Simulation summary

At the r2SCAN+rVV10 level, ordered Mg0.5Zn0.5SnAs2 (I-4, no. 82) shows a thermal pressure at 300 K (a) of 0.91 MPa/K, a thermal pressure at 300 K (b) of 0.91 MPa/K and a thermal pressure at 300 K (c) of 0.90 MPa/K. At the r2SCAN meta-GGA level, calciotantite (CaTa4O11) shows a thermal pressure at 300 K (a) of 3.0 MPa/K, a thermal pressure at 300 K (b) of 3.0 MPa/K and a thermal pressure at 300 K (c) of 1.0 MPa/K.